First-principles data

LDA predicts that Co1 Ni1 P2 Sr1 (space group I-4m2, tetragonal) has a net moment of 0.00 μB/formula unit.

r2SCAN+rVV10 predicts that Ag2 Pb1 Se4 Si1 (space group I222, orthorhombic) has a net moment of 0.00 μB/formula unit.